DFT results

| Formula | Symmetry | Theory | Result |
|---|---|---|---|
| CoCuP | F-43m | PET-OMat-S (machine-learned potential) | unit cell volume (12 atoms) 149.0 Å³ |
| ZnSc3Ru2 | P4/mmm | AM05 | unit cell volume 100.1 Å³; number of atoms in the cell 6; volume per atom 16.68 Å³ |
| NbTeICl2 | P2/c | r²SCAN+D4 | unit cell volume 632.2 Å³; number of formula units Z 4; volume per atom 31.61 Å³ |
| Hg4ZnSe5 | R3m | Stillinger-Weber (force field) | unit cell volume (hexagonal axes) 807.6 Å³; number of formula units Z 3; volume per atom 26.92 Å³ |